First-principles data

Within DFT-r2SCAN, hexagonal Nb₄PtS₈ (space group P6₃/mmc) is found to have a hull distance of 33 meV/atom, a cohesive energy of the solid of 5.38 eV/atom, a D(EF) of 0.44 per eV per atom, an unrenormalized Sommerfeld coefficient γ0 of 13.4 mJ/(mol K²), a crystal density of 5.77 g cm⁻³ and an energy of formation including the spin-orbit interaction of -1.141 eV/atom.
Within DFT-r2SCAN, In4Ga4Sn (space group I4/mmm) is found to have a hull distance of 116 meV/atom, a cohesive energy of the solid of 2.57 eV/atom, a D(EF) of 0.36 per eV per atom, an unrenormalized Sommerfeld coefficient γ0 of 7.56 mJ/(mol K²), a crystal density of 6.92 g cm⁻³ and an energy of formation including the spin-orbit interaction of 0.117 eV/atom.
Within DFT-r2SCAN, monoclinic C₃V₂Y₄Zn₃ (space group C2/c) is found to have a hull distance of 92 meV/atom, a cohesive energy of the solid of 4.84 eV/atom, a D(EF) of 0.41 per eV per atom, an unrenormalized Sommerfeld coefficient γ0 of 11.6 mJ/(mol K²) and a crystal density of 5.61 g cm⁻³.
Within DFT-r2SCAN, tetragonal MgRuSi (space group I4mm) is found to have a hull distance of 43 meV/atom, a cohesive energy of the solid of 4.70 eV/atom, a D(EF) of 0.08 per eV per atom, an unrenormalized Sommerfeld coefficient γ0 of 0.60 mJ/(mol K²) and a crystal density of 5.84 g cm⁻³.
orthorhombic Au₂Ba₅Rh₂ (space group Cmce) was studied in DFT-r2SCAN, where its hull distance equals 36 meV/atom, its cohesive energy of the solid equals 3.54 eV/atom, its D(EF) equals 0.70 per eV per atom, its unrenormalized Sommerfeld coefficient γ0 equals 14.76 mJ/(mol K²), its crystal density equals 7.23 g cm⁻³ and its energy of formation including the spin-orbit interaction equals -0.432 eV/atom.
hexagonal C₂GeSTa₄ (space group P6̄m2) was studied in DFT-r2SCAN, where its hull distance equals 71 meV/atom, its cohesive energy of the solid equals 7.40 eV/atom, its D(EF) equals 0.38 per eV per atom, its unrenormalized Sommerfeld coefficient γ0 equals 7.20 mJ/(mol K²), its crystal density equals 12.75 g cm⁻³ and its energy of formation including the spin-orbit interaction equals -0.664 eV/atom.
tetragonal Ni₂SnTi₂ (space group P4₂/mnm) was studied in DFT-r2SCAN, where its hull distance equals 13 meV/atom, its cohesive energy of the solid equals 4.88 eV/atom, its D(EF) equals 0.46 per eV per atom, its unrenormalized Sommerfeld coefficient γ0 equals 5.40 mJ/(mol K²), its crystal density equals 7.51 g cm⁻³ and its energy of formation including the spin-orbit interaction equals -0.495 eV/atom.
orthorhombic Ag₃Ba₂P₄ (space group Ibam) was studied in DFT-r2SCAN, where its hull distance equals 27 meV/atom, its cohesive energy of the solid equals 3.55 eV/atom, its D(EF) equals 0.26 per eV per atom, its unrenormalized Sommerfeld coefficient γ0 equals 5.49 mJ/(mol K²) and its crystal density equals 5.80 g cm⁻³.
hexagonal CaSc₂Zn₆ (space group P6/mmm) was studied in DFT-r2SCAN, where its hull distance equals 40 meV/atom, its cohesive energy of the solid equals 2.44 eV/atom, its D(EF) equals 0.51 per eV per atom, its unrenormalized Sommerfeld coefficient γ0 equals 10.89 mJ/(mol K²) and its crystal density equals 5.31 g cm⁻³.
rhombohedral Br₈CdCo₂Rb (space group R3̄) was studied in r2SCAN+U+rVV10, where its hull distance equals 103 meV/atom, its D(EF) equals 0.88 per eV per atom, its unrenormalized Sommerfeld coefficient γ0 equals 24.7 mJ/(mol K²) and its crystal density equals 4.44 g cm⁻³.
Y4ScAg (space group P4/mmm) was studied in DFT-r2SCAN, where its hull distance equals 55 meV/atom, its cohesive energy of the solid equals 3.95 eV/atom, its D(EF) equals 0.99 per eV per atom, its unrenormalized Sommerfeld coefficient γ0 equals 14.04 mJ/(mol K²) and its crystal density equals 4.87 g cm⁻³.
Within DFT-r2SCAN, hexagonal Al₃MnZr₂ (space group P6₃/mmc) is found to have a hull distance of 0.0 meV/atom, a cohesive energy of the solid of 4.77 eV/atom, a D(EF) of 0.47 per eV per atom, an unrenormalized Sommerfeld coefficient γ0 of 6.60 mJ/(mol K²) and a crystal density of 5.03 g cm⁻³.